Simulation summary

r2SCAN with hybrid band edges predicts that a film of Pr0.7Al0.3O1.5 on 4H-SiC (remark: a learned potential made the glass; this method failed a lab check: barrier for electrons; 4f levels left out) has a conduction-edge offset (Pr0.7Al0.3O1.5 relative to 4H-SiC) of 0.339 eV. r2SCAN+U predicts that PbCuPdF6 [C2, #5] has a d_NN(Cu–F) of 1.88 Å, a d_NN(Pd–F) of 1.97 Å and a d_NN(Pb–F) of 2.34 Å. r²SCAN predicts that SbO(AsO4) [C2/c] has a Pugh ratio (K/G) of 1.92, a v_l of 5.44 km/s, a transverse acoustic velocity of 3.02 km/s, an average acoustic velocity of 3.36 km/s, a Debye temperature θ_D of 421 K and a minimum lattice thermal conductivity of 1.1 W/(m K). r²SCAN predicts that Y3Mg3RhCuAl [P-6, #174] has a principal component of the electric field gradient at the yttrium site of 4.25 ×10²¹ V/m², a quadrupole asymmetry parameter for yttrium of 0.64, a principal component of the electric field gradient at the magnesium site of 0.25 ×10²¹ V/m², a quadrupole asymmetry parameter for magnesium of 0.64, an absolute value of eQV_zz/h at the magnesium nucleus of 1.21 MHz and a maximum magnesium nuclear quadrupole resonance (NQR) frequency of 0.339 MHz.